First-principles data

Ir3AuZn4 [I4/mmm]
functional: r²SCAN
permittivity at 633 nm (ε1): -4.1
permittivity at 633 nm (ε2): 19

Sc3ZrSn2N2 [P3m1]
functional: r²SCAN
permittivity at 633 nm (ε1): 1.9
permittivity at 633 nm (ε2): 17